TiGeTe6 [C2/m], electrons; r²SCAN with spin–orbit coupling (remark: The undoped crystal's own electrons and holes change the coefficient by 10 μV/K or more up to 10¹⁹ per cm³ at 600 K and up to 10²⁰ at 900 K, and the second set's often at heavier doping and lower temperature too. Those values hang on the gap, and on giving electrons and holes the same relaxation time. r2SCAN usually makes a gap too narrow. HSE06 gives these bands a gap of 0.48 eV); thermopower S with 1e+18 carriers/cm³ at 600 K: -94 uV/K; thermopower S with 1e+19 carriers/cm³ at 600 K: -308 uV/K; thermopower S with 1e+20 carriers/cm³ at 600 K: -213 uV/K; thermopower S with 1e+21 carriers/cm³ at 600 K: -52 uV/K
GaRhGe [F-43m, cubic]; DFT (r2SCAN); mean atomic volume: 16.8 Å³/atom
Fe2Ba2O5 [Imma, orthorhombic]; r²SCAN+U; E above hull: 22 meV atom⁻¹; density: 5.85 g/cm^3
SnPuTl2Se4 [P2/m, monoclinic]; r²SCAN+rVV10; Se 4p PDOS at EF (states/eV/Se atom): 0.17
ordered PbS0.4Se0.2Te0.4 [I4mm, tetragonal], under biaxial strain of +2% in the (110) plane; AK13; electron effective mass m*: 0.47 m_0
K2AsH [Cmcm, orthorhombic]; r²SCAN+rVV10; heat capacity per unit mass at constant volume and 298 K: 0.556 kJ/(kg K)
CuAu2PS4 [I-4, tetragonal]; PET-OMAD-S (machine-learned potential); mean atomic volume: 19.0 Å³/atom
SbSeS [Cm]; MS1 (remark: doubtful: it includes the strain energy of another functional's geometry); formation energy from the elements: -0.15 eV per atom
In2Ag3Ca2 [C2/m, monoclinic]; DFT (r2SCAN); color coordinate L*: 88; a* coordinate in CIELAB color space: -1; b* coordinate in CIELAB colour space: 7; C*ab: 7
CrRaAsO [P4/nmm, tetragonal]; r²SCAN+rVV10; magnetization M: 0.89 Bohr magnetons per atom
Sn3In2S7 [P2_1/m, monoclinic]; DFT (r2SCAN); stiffness matrix element C44: 25.5 GPa; stiffness matrix element C55: 24.5 GPa; stiffness matrix element C66: 18.8 GPa; stiffness matrix element C15: 2.0 GPa; stiffness matrix element C25: -1.6 GPa; stiffness matrix element C35: -3.1 GPa
FeNb11 [Immm, orthorhombic]; hybrid DFT (HSE06); calculated band-gap energy: 0.00 eV
Mg8Rh2Ag [C2/m]; DFT (r2SCAN); stiffness matrix element C44: 38.9 GPa; stiffness matrix element C55: 11.8 GPa; stiffness matrix element C66: 51.2 GPa; stiffness matrix element C15: -20.3 GPa; stiffness matrix element C25: 4.9 GPa; stiffness matrix element C35: 2.4 GPa
RuFeMn2 [F-43m, cubic]; DFT (r2SCAN); Mn 3d orbital occupancy per atom: 5.6; band center ε_3d − EF of occupied Mn states: -3.06 eV; Fe 3d orbital occupancy per atom: 6.6; band center ε_3d − EF of occupied Fe states: -3.19 eV; Ru 4d orbital occupancy per atom: 7.6; band center ε_4d − EF of occupied Ru states: -2.71 eV
Ag2TeO3 [P2_1/c, monoclinic], oxygen vacancy defect; DD-RSH-CAM (remark: further charges may be stable; From another starting structure this defect rearranged the whole cell, so a lower form exists, its energies are upper limits, and its levels may be wrong); (+/2+) defect level above the top of the valence band: 0.88 eV; (+/2+) defect level below the bottom of the conduction band: 3.18 eV; (0/+) defect level above the top of the valence band: 1.48 eV; donor ionization energy (0/+): 2.58 eV
Pt4Cu3CaO12 [Im-3, cubic]; DFT (r2SCAN); electron effective mass m*: 1.30 m_0